Computed values

Calculations on F₆MgPd (space group P1̄) with r²SCAN+rVV10 yield a cell volume (Z = 2) of 196.0 Å³.

Calculations on KRbSe₅ (space group Cm) with r²SCAN yield a cell volume (14 atoms) of 426.9 Å³.

With rev-vdW-DF2, we obtain for AsPSnZn (space group Pmm2) a cell volume (4 atoms) of 99.59 Å³.

With r²SCAN, we obtain for BMgNaO₃ (space group C2/c) a cell volume (24 atoms) of 237.5 Å³ and a volume per atom of 9.895 Å³.

Calculations on CrPd₄Ti (space group C2/m) with GGA-PBEsol (remark: not the ground state) yield a cell volume (Z = 2) of 171.7 Å³.

With PET-MAD-S 1.6+D3(BJ) (machine-learned potential), we obtain for BeTe (space group R3̄m) a cell volume (hexagonal axes, 12 atoms) of 279.9 Å³ and a volume per atom of 23.33 Å³.

Calculations on F₆Hg₂NeSb (space group P1̄) with r²SCAN+rVV10 yield a cell volume of 174.5 Å³ and a number of formula units Z of 1.

Calculations on Ba8IrO2 (space group C2/m) with r²SCAN yield a cell volume (Z = 2) of 1099 Å³.

Calculations on CsRbLiGaAs2 (space group Pbcm) with HSE06+D3 yield a cell volume of 620.9 Å³, a number of atoms in the cell of 24 and a volume per atom of 25.87 Å³.

Calculations on RuSiW (space group F4̄3m) with GGA-PBEsol yield a cell volume of 192.1 Å³, a number of formula units Z of 4 and a volume per atom of 16.01 Å³.

Calculations on scacchite (Cl₂Mn) with PBE0 yield a cell volume (hexagonal axes) of 237.7 Å³ and a number of formula units Z of 3.

With GGA-PBEsol, we obtain for scheelite-type CaMoO4 (space group I41/a) a cell volume of 306.3 Å³, a number of atoms in the cell of 24 and a volume per atom of 12.76 Å³.

With GGA-PBEsol, we obtain for As₄Sb₂Sn₂Sr (space group P3̄m1) a cell volume (9 atoms) of 234.5 Å³.

Calculations on Cr6SnPb (space group Pm-3) with MACE-MPA-0 (machine-learned potential) yield a cell volume (Z = 1) of 114.5 Å³.

Calculations on NiRh₃ (space group P6₃/mmc) with OFR2 yield a cell volume of 103.9 Å³, a number of atoms in the cell of 8 and a volume per atom of 12.99 Å³.

With HSE, we obtain for F₃Sn (space group Fm3̄m) a cell volume (32 atoms) of 667.7 Å³.

With r²SCAN, we obtain for RuY₂Zn₂ (space group C2/m) a cell volume of 419.8 Å³, a number of atoms in the cell of 20 and a volume per atom of 20.99 Å³.

Calculations on Sr2Ta2O7 (space group Cmc21) with SevenNet-l3i5 (machine-learned potential) (remark: doubtful) yield a cell volume (44 atoms) of 635.2 Å³ and a volume per atom of 14.44 Å³.

Calculations on Mg₂Se₅Ti₂ (space group I4/mmm) with r²SCAN+rVV10 yield a cell volume (Z = 2) of 373.9 Å³.

Calculations on Fe₂GaMn₄Pb (space group P4̄m2) with GGA-PBEsol (remark: not the ground state; doubtful: the cells may be in different spin or electronic states, so their differences needn't come from the stated change) yield a cell volume (Z = 1) of 101.3 Å³.

Calculations on Mn₂Ta₄VW (space group P4/mmm) with GGA-PBEsol yield a cell volume (8 atoms) of 120.0 Å³.

With GGA-PBE, we obtain for CGeSiSn (space group R3m) a cell volume (hexagonal axes) of 228.7 Å³ and a number of atoms in the cell of 12.

Calculations on PbSn (space group P4/mmm) with LAK yield a cell volume (Z = 1) of 65.12 Å³ and a volume per atom of 32.56 Å³.

With r²SCAN, we obtain for Ba₂BiDyO₆ (space group Fm3̄m) a cell volume of 638.0 Å³ and a number of formula units Z of 4.